r²SCAN gives ZnCr5S8 in I-4m2 an energy above hull of 19 meV/atom, a cohesive energy of 4.07 eV/atom and a density of 3.83 g/cm³.